r²SCAN+rVV10 gives ZnC2O4N4H6 (space group Pc) a density of states effective mass for electrons of 2.5 m_0, a conduction-band effective DOS at 300 K of 9.7e+19 cm^-3, an energy difference between the first and second conduction bands of 0.00 eV, a hole eff. mass of 2.4 m_0, a hole DOS mass mdh of 3.6 m_0 and an effective density of states for holes at T = 300 K of 1.7e+20 cm^-3. r2SCAN meta-GGA predicts that KNaPaF6 (space group P-3) has a density of states effective mass for electrons of 40 m_0, a conduction-band effective DOS at 300 K of 6.3e+21 cm^-3, an energy of the next same-spin conduction band above the lowest conduction band of 0.11 eV, a hole DOS mass mdh of 38 m_0 and an effective density of states for holes at T = 300 K of 5.9e+21 cm^-3. r²SCAN+U+rVV10 predicts that RbMnSn2Cl8 (space group P-1) has a density of states effective mass for electrons of 2.4 m_0, a conduction-band effective DOS at 300 K of 9.6e+19 cm^-3, an energy of the next same-spin conduction band above the lowest conduction band of 2.93 eV, an energy separation to the opposite-spin conduction band minimum of 2.32 eV, a hole eff. mass of 1.5 m_0 and a hole DOS mass mdh of 1.4 m_0. r2SCAN meta-GGA predicts that PdP2O7 (space group P21/c) has a density of states effective mass for electrons of 1.8 m_0, a conduction-band effective DOS at 300 K of 6.1e+19 cm^-3, an energy difference between the first and second conduction bands of 0.08 eV, a hole eff. mass of 2.8 m_0, a hole DOS mass mdh of 2.7 m_0 and an effective density of states for holes at T = 300 K of 1.1e+20 cm^-3. r²SCAN+U gives CaCoCmO4 (space group I4mm) a density of states effective mass for electrons of 2.3 m_0, a conduction-band effective DOS at 300 K of 8.5e+19 cm^-3, an energy of the next same-spin conduction band above the lowest conduction band of 0.61 eV, a hole eff. mass of 3.7 m_0, a hole DOS mass mdh of 5.2 m_0 and an effective density of states for holes at T = 300 K of 3e+20 cm^-3. r2SCAN meta-GGA gives Sr2SiO4 (space group Fddd) a density of states effective mass for electrons of 0.44 m_0, a conduction-band effective DOS at 300 K of 7.3e+18 cm^-3, an energy difference between the first and second conduction bands of 0.97 eV, a hole eff. mass of 2.7 m_0, a hole DOS mass mdh of 4.8 m_0 and an effective density of states for holes at T = 300 K of 2.7e+20 cm^-3. r²SCAN+U gives Na2CaUO4 (space group P2/m) a density of states effective mass for electrons of 6.3 m_0, a conduction-band effective DOS at 300 K of 3.9e+20 cm^-3, an energy of the next same-spin conduction band above the lowest conduction band of 0.00 eV, an energy separation to the opposite-spin conduction band minimum of 0.28 eV, a hole eff. mass of 7.8 m_0 and a hole DOS mass mdh of 8.2 m_0. r²SCAN+U predicts that MgAl4VO8 (space group R3m) has a density of states effective mass for electrons of 0.40 m_0, a conduction-band effective DOS at 300 K of 6.4e+18 cm^-3, an energy of the next same-spin conduction band above the lowest conduction band of 2.06 eV, a hole eff. mass of 32 m_0, a hole DOS mass mdh of 32 m_0 and an effective density of states for holes at T = 300 K of 4.6e+21 cm^-3. r2SCAN meta-GGA gives LiBaGdS3 (space group C2/m) a density of states effective mass for electrons of 0.50 m_0, a conduction-band effective DOS at 300 K of 8.9e+18 cm^-3, an energy of the next same-spin conduction band above the lowest conduction band of 0.75 eV, a hole eff. mass of 2.0 m_0, a hole DOS mass mdh of 2.5 m_0 and an effective density of states for holes at T = 300 K of 1e+20 cm^-3. r²SCAN+rVV10 predicts that Rb(H2Se)(SeH) (space group Cmc21) has a density of states effective mass for electrons of 0.37 m_0, a conduction-band effective DOS at 300 K of 5.6e+18 cm^-3, an energy difference between the first and second conduction bands of 0.78 eV, a hole eff. mass of 5.1 m_0, a hole DOS mass mdh of 9.1 m_0 and an effective density of states for holes at T = 300 K of 6.9e+20 cm^-3. r²SCAN+U predicts that AlW3O8 (space group P-1) has a density of states effective mass for electrons of 3.6 m_0, a conduction-band effective DOS at 300 K of 1.7e+20 cm^-3, an energy of the next same-spin conduction band above the lowest conduction band of 0.20 eV, a hole eff. mass of 7.3 m_0, a hole DOS mass mdh of 9.5 m_0 and an effective density of states for holes at T = 300 K of 7.4e+20 cm^-3. r2SCAN meta-GGA gives SrZrSi2O7 (space group P21/c) a density of states effective mass for electrons of 7.1 m_0, a conduction-band effective DOS at 300 K of 4.7e+20 cm^-3, an energy difference between the first and second conduction bands of 0.00 eV, a hole eff. mass of 6.0 m_0, a hole DOS mass mdh of 6.7 m_0 and an effective density of states for holes at T = 300 K of 4.3e+20 cm^-3. r²SCAN+U predicts that NiSc2NpO8 (space group C2/m) has a density of states effective mass for electrons of 0.93 m_0, a conduction-band effective DOS at 300 K of 2.2e+19 cm^-3, an energy of the next same-spin conduction band above the lowest conduction band of 0.09 eV, an energy separation to the opposite-spin conduction band minimum of 0.19 eV, a hole eff. mass of 3.1 m_0 and a hole DOS mass mdh of 3.5 m_0. r²SCAN+rVV10 predicts that Cs2Cu2PdBr6 (space group C2/m) has a density of states effective mass for electrons of 4.6 m_0, a conduction-band effective DOS at 300 K of 2.5e+20 cm^-3, an energy difference between the first and second conduction bands of 3.01 eV, a hole eff. mass of 4.6 m_0, a hole DOS mass mdh of 6.0 m_0 and an effective density of states for holes at T = 300 K of 3.7e+20 cm^-3. r²SCAN+rVV10 gives C10H10Cl4OTi2 (space group P21/c) a density of states effective mass for electrons of 12 m_0, a conduction-band effective DOS at 300 K of 1.1e+21 cm^-3, an energy difference between the first and second conduction bands of 0.00 eV, a hole eff. mass of 3.1 m_0, a hole DOS mass mdh of 8.6 m_0 and an effective density of states for holes at T = 300 K of 6.4e+20 cm^-3. r²SCAN+rVV10 gives Cs3La2CeS6 (space group C2/m) a density of states effective mass for electrons of 1.0 m_0, a conduction-band effective DOS at 300 K of 2.6e+19 cm^-3, an energy of the next same-spin conduction band above the lowest conduction band of 0.18 eV, an energy separation to the opposite-spin conduction band minimum of 0.04 eV, a hole DOS mass mdh of 19 m_0 and an effective density of states for holes at T = 300 K of 2e+21 cm^-3. r²SCAN+rVV10 predicts that BaCu2GeSe4 (space group I222) has a density of states effective mass for electrons of 0.37 m_0, a conduction-band effective DOS at 300 K of 5.8e+18 cm^-3, an energy difference between the first and second conduction bands of 1.91 eV, a hole eff. mass of 0.53 m_0, a hole DOS mass mdh of 0.53 m_0 and an effective density of states for holes at T = 300 K of 9.7e+18 cm^-3. r2SCAN meta-GGA predicts that CsSF5 (space group P21/m) has a density of states effective mass for electrons of 4.3 m_0, a conduction-band effective DOS at 300 K of 2.2e+20 cm^-3, an energy difference between the first and second conduction bands of 0.26 eV, a hole eff. mass of 15 m_0, a hole DOS mass mdh of 13 m_0 and an effective density of states for holes at T = 300 K of 1.1e+21 cm^-3. r²SCAN+U predicts that MnCrSbF6 (space group C2/c) has a density of states effective mass for electrons of 6.7 m_0, a conduction-band effective DOS at 300 K of 4.3e+20 cm^-3, an energy of the next same-spin conduction band above the lowest conduction band of 0.00 eV, a hole eff. mass of 18 m_0, a hole DOS mass mdh of 14 m_0 and an effective density of states for holes at T = 300 K of 1.3e+21 cm^-3. r²SCAN+U+rVV10 gives K4MnRu4(CO3)8·8H2O (space group P-1) a density of states effective mass for electrons of 13 m_0, a conduction-band effective DOS at 300 K of 1.2e+21 cm^-3, an energy of the next same-spin conduction band above the lowest conduction band of 0.07 eV, an energy separation to the opposite-spin conduction band minimum of 1.81 eV, a hole eff. mass of 40 m_0 and a hole DOS mass mdh of 11 m_0. r²SCAN+rVV10 gives C4H10Cl2NOP (space group P21/c) a density of states effective mass for electrons of 15 m_0, a conduction-band effective DOS at 300 K of 1.4e+21 cm^-3, an energy difference between the first and second conduction bands of 0.00 eV, a hole eff. mass of 4.4 m_0, a hole DOS mass mdh of 4.3 m_0 and an effective density of states for holes at T = 300 K of 2.3e+20 cm^-3. r²SCAN+rVV10 gives C20H16F8I4O4 (space group P-1) a density of states effective mass for electrons of 4.6 m_0, a conduction-band effective DOS at 300 K of 2.5e+20 cm^-3, an energy difference between the first and second conduction bands of 0.01 eV, a hole eff. mass of 3.1 m_0, a hole DOS mass mdh of 4.8 m_0 and an effective density of states for holes at T = 300 K of 2.7e+20 cm^-3. r2SCAN meta-GGA gives Cs2KMg2F7 (space group I4/mmm) a density of states effective mass for electrons of 1.5 m_0, a conduction-band effective DOS at 300 K of 4.6e+19 cm^-3, an energy difference between the first and second conduction bands of 0.06 eV, a hole eff. mass of 3.6 m_0, a hole DOS mass mdh of 6.8 m_0 and an effective density of states for holes at T = 300 K of 4.5e+20 cm^-3. r2SCAN meta-GGA gives CaMg2Ti2O7 (space group Cmc21) a density of states effective mass for electrons of 2.2 m_0, a conduction-band effective DOS at 300 K of 8e+19 cm^-3, an energy difference between the first and second conduction bands of 0.01 eV, a hole eff. mass of 3.0 m_0, a hole DOS mass mdh of 4.4 m_0 and an effective density of states for holes at T = 300 K of 2.3e+20 cm^-3. r2SCAN meta-GGA gives CaYCuS3 (space group Pnma) a density of states effective mass for electrons of 0.94 m_0, a conduction-band effective DOS at 300 K of 2.3e+19 cm^-3, an energy difference between the first and second conduction bands of 0.03 eV, a hole eff. mass of 1.3 m_0, a hole DOS mass mdh of 2.6 m_0 and an effective density of states for holes at T = 300 K of 1e+20 cm^-3. r²SCAN+rVV10 predicts that KAgHfCl6 (space group P-31c) has a density of states effective mass for electrons of 4.9 m_0, a conduction-band effective DOS at 300 K of 2.7e+20 cm^-3, an energy difference between the first and second conduction bands of 0.00 eV, a hole eff. mass of 18 m_0, a hole DOS mass mdh of 24 m_0 and an effective density of states for holes at T = 300 K of 2.9e+21 cm^-3. r2SCAN meta-GGA gives IrSi3As2 (space group P1) a density of states effective mass for electrons of 0.44 m_0, a conduction-band effective DOS at 300 K of 7.2e+18 cm^-3, an energy difference between the first and second conduction bands of 0.82 eV, a hole eff. mass of 0.52 m_0, a hole DOS mass mdh of 0.83 m_0 and an effective density of states for holes at T = 300 K of 1.9e+19 cm^-3. r²SCAN+rVV10 predicts that AlGeSe (space group R-3m) has a density of states effective mass for electrons of 1.7 m_0, a conduction-band effective DOS at 300 K of 5.8e+19 cm^-3, an energy difference between the first and second conduction bands of 0.21 eV, a hole eff. mass of 0.41 m_0, a hole DOS mass mdh of 1.6 m_0 and an effective density of states for holes at T = 300 K of 5.1e+19 cm^-3. r²SCAN+rVV10 gives ordered CdTe0.25Se0.75 (space group P-43m) a density of states effective mass for electrons of 0.094 m_0, a conduction-band effective DOS at 300 K of 7.2e+17 cm^-3, an energy difference between the first and second conduction bands of 2.21 eV, a hole eff. mass of 0.72 m_0, a hole DOS mass mdh of 2.0 m_0 and an effective density of states for holes at T = 300 K of 7e+19 cm^-3. r2SCAN meta-GGA predicts that K2TiO2S (space group C2/c) has a density of states effective mass for electrons of 3.3 m_0, a conduction-band effective DOS at 300 K of 1.5e+20 cm^-3, an energy difference between the first and second conduction bands of 0.11 eV, a hole eff. mass of 1.7 m_0, a hole DOS mass mdh of 4.0 m_0 and an effective density of states for holes at T = 300 K of 2e+20 cm^-3. r2SCAN meta-GGA gives CdRu2O6 (space group P-31m) a density of states effective mass for electrons of 2.1 m_0, a conduction-band effective DOS at 300 K of 7.8e+19 cm^-3, an energy of the next same-spin conduction band above the lowest conduction band of 0.16 eV, a hole eff. mass of 2.3 m_0, a hole DOS mass mdh of 6.8 m_0 and an effective density of states for holes at T = 300 K of 4.4e+20 cm^-3. r²SCAN+rVV10 predicts that Ba2As2S5 (space group Pca21) has a density of states effective mass for electrons of 0.70 m_0, a conduction-band effective DOS at 300 K of 1.5e+19 cm^-3, an energy difference between the first and second conduction bands of 0.00 eV, a hole eff. mass of 1.2 m_0, a hole DOS mass mdh of 1.7 m_0 and an effective density of states for holes at T = 300 K of 5.7e+19 cm^-3.